Calculated properties

SrSnTa2O7 (I-4m2) was studied in r2SCAN with spin–orbit coupling (remark: The undoped crystal's own electrons and holes change the coefficient by 10 μV/K or more up to 10¹⁸ per cm³ at 600 K and up to 10¹⁹ at 900 K, and the second set's often at heavier doping and lower temperature too. Those values, of which some even have their sign reversed, hang on the gap, and on giving electrons and holes the same relaxation time. r2SCAN usually makes a gap too narrow. HSE06 gives these bands a gap of 1.33 eV), where its ratio of a-axis electrical conductivity to relaxation time at 600 K without doping equals 0.010 ×10¹⁸ per Ω m s, its ratio of a-axis electrical conductivity to relaxation time at 900 K without doping equals 0.17 ×10¹⁸ per Ω m s, its intrinsic electrical conductivity in the c direction divided by the relaxation time at 600 K equals 3.5e-06 ×10¹⁸ per Ω m s and its intrinsic electrical conductivity in the c direction divided by the relaxation time at 900 K equals 5.3e-05 ×10¹⁸ per Ω m s. Ba4TeSe3 (Pmmm) was studied in r2SCAN with spin–orbit coupling, where its ratio of a-axis electrical conductivity to relaxation time at 900 K without doping equals 4.1e-05 ×10¹⁸ per Ω m s, its intrinsic b-axis conductivity normalised by the relaxation time τ at 900 K equals 4.6e-05 ×10¹⁸ per Ω m s and its intrinsic electrical conductivity in the c direction divided by the relaxation time at 900 K equals 3.9e-05 ×10¹⁸ per Ω m s. Within HSE06 with spin–orbit coupling, tetragonal AgCd₂AlTe₄ (I4̄2m, tetragonal) is found to have a ratio of a-axis electrical conductivity to relaxation time at 900 K without doping of 0.00019 ×10¹⁸ per Ω m s and an intrinsic electrical conductivity in the c direction divided by the relaxation time at 900 K of 0.00019 ×10¹⁸ per Ω m s. Within r2SCAN with spin–orbit coupling, orthorhombic BaIn₂Te₄ (Cccm, orthorhombic) (remark: The undoped crystal's own electrons and holes change the coefficient by 10 μV/K or more up to 10¹⁸ per cm³ at 900 K, and the second set's often at heavier doping and lower temperature too. Those values hang on the gap, and on giving electrons and holes the same relaxation time. r2SCAN usually makes a gap too narrow. HSE06 gives these bands a gap of 1.40 eV) is found to have an undoped electrical conductivity over relaxation time at 600 K of 0.00015 ×10¹⁸ per Ω m s and an undoped electrical conductivity over relaxation time at 900 K of 0.0085 ×10¹⁸ per Ω m s. CdI2-type hafnium disulphide was studied in r2SCAN with spin–orbit coupling (remark: The undoped crystal's own electrons and holes change the coefficient by 10 μV/K or more up to 10¹⁸ per cm³ at 900 K, and the second set's often at heavier doping and lower temperature too. Those values hang on the gap, and on giving electrons and holes the same relaxation time. r2SCAN usually makes a gap too narrow. HSE06 gives these bands a gap of 1.84 eV), where its ratio of a-axis electrical conductivity to relaxation time at 600 K without doping equals 4.2e-05 ×10¹⁸ per Ω m s, its ratio of a-axis electrical conductivity to relaxation time at 900 K without doping equals 0.0061 ×10¹⁸ per Ω m s, its intrinsic electrical conductivity in the c direction divided by the relaxation time at 600 K equals 4.8e-05 ×10¹⁸ per Ω m s and its intrinsic electrical conductivity in the c direction divided by the relaxation time at 900 K equals 0.0054 ×10¹⁸ per Ω m s. orthorhombic Cu₂CdSiS₄ (Pmn2₁, orthorhombic) was studied in r2SCAN with spin–orbit coupling, where its undoped electrical conductivity over relaxation time at 900 K equals 0.00098 ×10¹⁸ per Ω m s. Within HSE06 with spin–orbit coupling, rhombohedral Al₆C₃N₂ (R3̄m, rhombohedral) is found to have an undoped electrical conductivity over relaxation time at room temperature of 0.0043 ×10¹⁸ per Ω m s, an undoped electrical conductivity over relaxation time at 600 K of 0.41 ×10¹⁸ per Ω m s and an undoped electrical conductivity over relaxation time at 900 K of 2.1 ×10¹⁸ per Ω m s. CuAlSnSe4 (I-4) was studied in HSE06 with spin–orbit coupling, where its ratio of a-axis electrical conductivity to relaxation time at 900 K without doping equals 0.00049 ×10¹⁸ per Ω m s and its intrinsic electrical conductivity in the c direction divided by the relaxation time at 900 K equals 0.00031 ×10¹⁸ per Ω m s. Within r2SCAN with spin–orbit coupling, orthorhombic AgPSe (Pnma, orthorhombic) (remark: The undoped crystal's own electrons and holes change the coefficient by 10 μV/K or more up to 10²⁰ per cm³ at 300 K, up to 10²⁰ at 600 K and up to 10²¹ at 900 K, and the second set's often at heavier doping and lower temperature too. Those values, of which some even have their sign reversed, hang on the overlap, and on giving electrons and holes the same relaxation time. r2SCAN can close a real gap) is found to have an undoped electrical conductivity over relaxation time at room temperature of 25 ×10¹⁸ per Ω m s, an undoped electrical conductivity over relaxation time at 600 K of 31 ×10¹⁸ per Ω m s and an undoped electrical conductivity over relaxation time at 900 K of 37 ×10¹⁸ per Ω m s. Within r2SCAN with spin–orbit coupling, tetragonal Ba₂ZrTiN₄ (P4mm, tetragonal) (remark: The undoped crystal's own electrons and holes change the coefficient by 10 μV/K or more up to 10¹⁸ per cm³ at 900 K, and the second set's often at heavier doping and lower temperature too. Those values hang on the gap, and on giving electrons and holes the same relaxation time. r2SCAN usually makes a gap too narrow. HSE06 gives these bands a gap of 1.86 eV) is found to have a ratio of a-axis electrical conductivity to relaxation time at 600 K without doping of 0.00026 ×10¹⁸ per Ω m s and a ratio of a-axis electrical conductivity to relaxation time at 900 K without doping of 0.018 ×10¹⁸ per Ω m s. Within HSE06 with spin–orbit coupling, hexagonal Li3P (P63/mmc) is found to have an undoped electrical conductivity over relaxation time at 900 K of 0.0032 ×10¹⁸ per Ω m s. tetragonal Ba₃In₂O₅Te (P4/mmm, tetragonal) was studied in r2SCAN with spin–orbit coupling (remark: The undoped crystal's own electrons and holes change the coefficient by 10 μV/K or more up to 10¹⁹ per cm³ at 300 K, up to 10²⁰ at 600 K and up to 10²⁰ at 900 K, and the second set's often at heavier doping and lower temperature too. Those values, of which some even have their sign reversed, hang on the gap, and on giving electrons and holes the same relaxation time. r2SCAN usually makes a gap too narrow. HSE06 gives these bands a gap of 0.42 eV), where its undoped electrical conductivity over relaxation time at room temperature equals 0.64 ×10¹⁸ per Ω m s, its undoped electrical conductivity over relaxation time at 600 K equals 2.0 ×10¹⁸ per Ω m s and its undoped electrical conductivity over relaxation time at 900 K equals 4.0 ×10¹⁸ per Ω m s. K4P3 (Cmcm) was studied in HSE06 with spin–orbit coupling, where its intrinsic electrical conductivity in the c direction divided by the relaxation time at room temperature equals 12 ×10¹⁸ per Ω m s, its intrinsic electrical conductivity in the c direction divided by the relaxation time at 600 K equals 13 ×10¹⁸ per Ω m s and its intrinsic electrical conductivity in the c direction divided by the relaxation time at 900 K equals 15 ×10¹⁸ per Ω m s. Within HSE, HoP5 (P21/m) is found to have an undoped electrical conductivity over relaxation time at room temperature of 3.4e-06 ×10¹⁸ per Ω m s, an undoped electrical conductivity over relaxation time at 600 K of 0.0061 ×10¹⁸ per Ω m s and an undoped electrical conductivity over relaxation time at 900 K of 0.099 ×10¹⁸ per Ω m s. cubic Er₃AlC (Pm3̄m, cubic) was studied in HSE, where its undoped electrical conductivity over relaxation time at room temperature equals 22 ×10¹⁸ per Ω m s, its undoped electrical conductivity over relaxation time at 600 K equals 24 ×10¹⁸ per Ω m s and its undoped electrical conductivity over relaxation time at 900 K equals 28 ×10¹⁸ per Ω m s. LaIrGe3 (I4mm) was studied in r2SCAN with spin–orbit coupling (remark: The undoped crystal's own electrons and holes change the coefficient by 10 μV/K or more up to 10²¹ per cm³ at 300 K, up to 10²¹ at 600 K and up to 10²¹ at 900 K, and the second set's often at heavier doping and lower temperature too. Those values hang on the overlap, and on giving electrons and holes the same relaxation time. HSE06 gives these bands no gap), where its undoped electrical conductivity over relaxation time at room temperature equals 270 ×10¹⁸ per Ω m s, its undoped electrical conductivity over relaxation time at 600 K equals 270 ×10¹⁸ per Ω m s and its undoped electrical conductivity over relaxation time at 900 K equals 270 ×10¹⁸ per Ω m s.